Compound, Symmetry, Functional, Result
PtZr5, P4/mmm, r²SCAN, energy above hull (E_hull) 73 meV/atom; E_coh per atom 6.04 eV/atom; density of states at the Fermi level 1.09 per eV per atom; unenhanced Sommerfeld coefficient γ 15.42 mJ/(mol K²); ρ 8.32 g/cm^3; spin-orbit-corrected formation energy per atom -0.341 eV/atom
UCaP2, R-3m, r²SCAN, energy above hull (E_hull) 0.0 meV/atom; E_coh per atom 4.94 eV/atom; density of states at the Fermi level 0.56 per eV per atom; unenhanced Sommerfeld coefficient γ 5.28 mJ/(mol K²); ρ 5.86 g/cm^3; spin-orbit-corrected formation energy per atom -1.375 eV/atom
Ti3NS3, P21/m, r²SCAN, energy above hull (E_hull) 94 meV/atom; E_coh per atom 5.59 eV/atom; density of states at the Fermi level 0.45 per eV per atom; unenhanced Sommerfeld coefficient γ 7.42 mJ/(mol K²); ρ 4.00 g/cm^3
BaAlSn, Pnma, r²SCAN, energy above hull (E_hull) 64 meV/atom; E_coh per atom 3.48 eV/atom; density of states at the Fermi level 0.25 per eV per atom; unenhanced Sommerfeld coefficient γ 1.77 mJ/(mol K²); ρ 4.89 g/cm^3; spin-orbit-corrected formation energy per atom -0.514 eV/atom